| Compound | Symmetry | Functional | Result |
|---|---|---|---|
| Zn2SnSiN4 | #31 | DFT-r2SCAN | electron Fröhlich coupling constant 0.517; electron polaron binding energy E_p 42 meV; effective mass of the electron polaron 0.25 m0; hole polaron coupling constant (Froehlich alpha) 1.42; polaron binding energy for holes 117 meV; polaronic hole mass 1.9 m0 |
| Hf2Zr3Ga3 | #193 | DFT-r2SCAN | number of electrons in occupied 5d states per Hf atom 3.0; mean energy of the filled hafnium 5d states measured from the Fermi level -1.77 eV; number of electrons in occupied 4d states per Zr atom 2.9; mean energy of the filled zirconium 4d states measured from the Fermi level -1.26 eV; number of electrons in occupied 4s states per Ga atom 1.1; mean energy of the filled gallium 4s states measured from the Fermi level -6.37 eV |